{"formula": "W₃V", "sg": "Immm, orthorhombic", "case": "-0.8% biaxial strain in the (010) plane", "xc": "r²SCAN", "longest V–neighbour distance in the first coordination sphere [Å]": 2.717, "lattice strain Δd/d0 of the (010) planes [%]": 0.743}